{"formula": "Mg3Rh3Zn", "sg": "Cmmm, orthorhombic", "xc": "DFT-r2SCAN", "energy above hull [meV/atom]": 45, "cohesive energy [eV/atom]": 3.70, "states at Fermi level [per eV per atom]": 0.38, "unenhanced Sommerfeld coefficient [mJ/(mol K²)]": 6.30, "density [g/cm³]": 6.56}
{"formula": "Mg2MnPd4Sb", "sg": "R-3m, rhombohedral", "xc": "DFT-r2SCAN", "energy above hull [meV/atom]": 35, "cohesive energy [eV/atom]": 3.80, "states at Fermi level [per eV per atom]": 0.29, "unenhanced Sommerfeld coefficient [mJ/(mol K²)]": 5.36, "density [g/cm³]": 8.34, "formation energy with spin-orbit coupling [eV/atom]": -0.595}
{"formula": "Ta4NiP", "sg": "P4/mcc, tetragonal", "xc": "DFT-r2SCAN", "vibrational entropy (50 K) [J/(mol K)]": 16.2, "vibrational entropy (100 K) [J/(mol K)]": 61.2, "vibrational entropy (200 K) [J/(mol K)]": 137.4, "vibrational entropy (298 K) [J/(mol K)]": 190.8, "vibrational entropy (600 K) [J/(mol K)]": 291.0, "vibrational entropy (1000 K) [J/(mol K)]": 366.6}
{"formula": "NbCo3", "case": "film with its surfaces parallel to the (0001) planes, t ≈ 14 Å, outermost Co atoms replaced with Ir", "xc": "PBEsol+DMFT", "electronic heat capacity coefficient γ [mJ/(mol K²)]": 12.604}
{"formula": "B2 RuHf", "xc": "PBEsol+DMFT", "electronic heat capacity coefficient γ [mJ/(mol K²)]": 0.934}
{"formula": "AlB3N4", "sg": "P-43m, cubic", "xc": "DFT-PBEsol", "lowest optical phonon at the zone centre (negative if imaginary) [cm⁻¹]": 454.4, "mean linear thermal expansion coefficient at 300 K [10⁻⁶/K]": 2.571, "heat capacity at constant pressure at 300 K [J/(mol K)]": 87.92, "entropy at 298.15 K [J/(mol K)]": 44.544}
{"formula": "SrPdSi", "sg": "P-6m2, hexagonal", "xc": "DFT-r2SCAN", "energy above hull [meV/atom]": 104, "cohesive energy [eV/atom]": 4.22, "states at Fermi level [per eV per atom]": 0.76, "unenhanced Sommerfeld coefficient [mJ/(mol K²)]": 5.34, "density [g/cm³]": 5.22}
{"formula": "Zr2Ni2Al", "sg": "P4/mbm, tetragonal", "xc": "DFT-r2SCAN", "energy above hull [meV/atom]": 12, "cohesive energy [eV/atom]": 5.43, "states at Fermi level [per eV per atom]": 0.60, "unenhanced Sommerfeld coefficient [mJ/(mol K²)]": 7.10, "density [g/cm³]": 6.69}
{"formula": "CuPdAsSe2", "sg": "Cmc2_1, orthorhombic", "xc": "DFT-r2SCAN", "energy above hull [meV/atom]": 0.0, "cohesive energy [eV/atom]": 3.50, "states at Fermi level [per eV per atom]": 0.35, "unenhanced Sommerfeld coefficient [mJ/(mol K²)]": 4.15, "density [g/cm³]": 6.81}
{"formula": "Hf4MnCu", "sg": "P4/mmm", "xc": "DFT-r2SCAN", "energy above hull [meV/atom]": 52, "cohesive energy [eV/atom]": 5.50, "states at Fermi level [per eV per atom]": 0.68, "unenhanced Sommerfeld coefficient [mJ/(mol K²)]": 9.60, "density [g/cm³]": 12.04, "formation energy with spin-orbit coupling [eV/atom]": -0.078}
{"formula": "NiSnSb2", "sg": "P3m1", "case": "(11-20) surface, 4.1 Å film", "xc": "PBEsol+DMFT", "electronic heat capacity coefficient γ [mJ/(mol K²)]": 7.852}
{"formula": "BaBi2O6", "sg": "Fddd, orthorhombic", "xc": "DFT-r2SCAN", "isochoric heat capacity (50 K) [J/(mol K)]": 47.7, "isochoric heat capacity (100 K) [J/(mol K)]": 90.9, "isochoric heat capacity (200 K) [J/(mol K)]": 150.3, "isochoric heat capacity (298 K) [J/(mol K)]": 181.8, "isochoric heat capacity (600 K) [J/(mol K)]": 211.5, "isochoric heat capacity (1000 K) [J/(mol K)]": 219.6}
{"formula": "SnSbSe3", "sg": "R3m, rhombohedral", "xc": "r²SCAN+rVV10, harmonic, at constant volume", "harmonic heat capacity at 298 K by r2SCAN [J/(mol K)]": 121.5}
{"formula": "Pt2Ni(100)", "sg": "I4/mmm, tetragonal", "case": "film 6.8 angstroms in thickness", "xc": "PBEsol+DMFT", "electronic heat capacity coefficient γ [mJ/(mol K²)]": 20.907}
{"formula": "MgMn5Se6", "sg": "C2/m", "xc": "DFT-r2SCAN", "vibrational entropy (50 K) [J/(mol K)]": 52, "vibrational entropy (100 K) [J/(mol K)]": 169, "vibrational entropy (200 K) [J/(mol K)]": 344, "vibrational entropy (298 K) [J/(mol K)]": 457, "vibrational entropy (600 K) [J/(mol K)]": 662, "vibrational entropy (1000 K) [J/(mol K)]": 815}
{"formula": "AgAu2Zn4", "sg": "R-3m, rhombohedral", "xc": "DFT-r2SCAN", "energy above hull [meV/atom]": 0.0, "cohesive energy [eV/atom]": 2.40, "states at Fermi level [per eV per atom]": 0.27, "unenhanced Sommerfeld coefficient [mJ/(mol K²)]": 4.48, "density [g/cm³]": 10.93, "formation energy with spin-orbit coupling [eV/atom]": -0.188}